First-principles data

[r2SCAN] Cu₂CaSi (space group P6₃/mmc, No. 194): NN Cu–Si separation = 2.39 Å, NN Ca–Cu separation = 2.91 Å
[r²SCAN+rVV10] Ce₃LaRb₄Se₈ (space group R3̄m, No. 166): NN Ce–Se separation = 3.00 Å, NN La–Se separation = 3.02 Å, NN Rb–Se separation = 3.44 Å
[r²SCAN+rVV10] PtSe2Br6 (space group P-1): NN Se–Br separation = 2.34 Å, NN Pt–Se separation = 2.39 Å, NN Pt–Br separation = 2.45 Å
[r²SCAN+rVV10] MnYTlSe₃ (space group Cmcm, No. 63): NN Mn–Se separation = 2.48 Å, NN Y–Se separation = 2.87 Å, NN Tl–Se separation = 3.34 Å
[r²SCAN+rVV10] Er₄Po₃S₄ (space group C2/m, No. 12): NN Er–S separation = 2.64 Å, nearest-neighbour Po–Po distance = 3.00 Å, NN Er–Po separation = 3.14 Å
[r2SCAN] ZrRb₂Si₃O₉ (space group P6₃/m, No. 176): NN Si–O separation = 1.60 Å, NN Zr–O separation = 2.09 Å, NN Rb–O separation = 2.96 Å
[r²SCAN+rVV10] ordered Mg₀.₅Cd₀.₅Se (space group P3m1, No. 156): NN Mg–Se separation = 2.57 Å, NN Cd–Se separation = 2.63 Å
[r2SCAN] Y2PdAu (space group Amm2): NN Y–Pd separation = 2.92 Å, NN Pd–Au separation = 2.94 Å, NN Y–Au separation = 2.95 Å
[r2SCAN] YSeF (yttrium fluoroselenide) (space group P6₃/mmc, No. 194): NN Y–F separation = 2.36 Å, NN Y–Se separation = 2.84 Å
[r2SCAN] Sc5SeS5 (space group C2/m): NN Sc–S separation = 2.53 Å, NN Sc–Se separation = 2.62 Å
[r2SCAN] Ac₃TlRb₄O₈ (space group R3̄m, No. 166): NN Tl–O separation = 2.46 Å, NN Ac–O separation = 2.50 Å, NN Rb–O separation = 2.96 Å
[r2SCAN] Ag₂Y₂Ge₃ (space group Cmcm, No. 63): nearest-neighbour Ge–Ge distance = 2.44 Å, NN Ag–Ge separation = 2.57 Å, NN Y–Ge separation = 3.04 Å
[r²SCAN+rVV10] ThCu₂Rb₂Se₄ (space group C2/m, No. 12): NN Cu–Se separation = 2.47 Å, NN Th–Se separation = 2.90 Å, NN Rb–Se separation = 3.38 Å
[r2SCAN] PuPm₃La₂N₆ (space group C2/m, No. 12): NN Pu–N separation = 2.47 Å, NN Pm–N separation = 2.52 Å, NN La–N separation = 2.61 Å
[r²SCAN+U] KAg2PuCl6 (space group R-3): NN Ag–Cl separation = 2.69 Å, NN Pu–Cl separation = 2.74 Å, NN K–Cl separation = 3.10 Å
[r2SCAN] LiMgN₂H₁₈B₃ (space group P6₃/m, No. 176): NN N–H separation = 1.02 Å, NN B–H separation = 1.22 Å, NN Li–H separation = 1.98 Å, NN Mg–H separation = 2.10 Å
[r2SCAN] CoHf₂Ge₂ (space group C2/m, No. 12): NN Co–Ge separation = 2.30 Å, NN Hf–Ge separation = 2.72 Å
[r2SCAN] PdZrP (space group P6̄2m, No. 189): NN Pd–P separation = 2.43 Å, NN Zr–P separation = 2.62 Å
[r2SCAN] Ga₂CuIr₂CoTi₂ (space group P4̄m2, No. 115): NN Ti–Co separation = 2.60 Å, NN Ti–Ir separation = 2.60 Å, NN Co–Ga separation = 2.61 Å, NN Ir–Ga separation = 2.61 Å, NN Cu–Ga separation = 2.62 Å
[r2SCAN] Ga₄Ni₂CoCa (space group R3̄m, No. 166): NN Ni–Ga separation = 2.44 Å, NN Co–Ga separation = 2.46 Å, NN Ca–Ga separation = 3.06 Å
[r²SCAN+rVV10] Sr₆Sb₂AsSe (space group P2₁/c, No. 14): NN Sr–As separation = 2.99 Å, NN Sr–Se separation = 3.04 Å, NN Sr–Sb separation = 3.32 Å
[r2SCAN] Sn₂Mn₆CN (space group P4/mmm, No. 123): NN Mn–C separation = 2.00 Å, NN Mn–N separation = 2.01 Å, NN Mn–Sn separation = 2.87 Å
[r2SCAN] AlOF (space group P21/c): NN Al–O separation = 1.76 Å, NN Al–F separation = 1.77 Å
[r²SCAN+rVV10] CeSe₂Cl₂ (space group C2/m, No. 12): nearest-neighbour Se–Se distance = 2.31 Å, NN Ce–Cl separation = 2.72 Å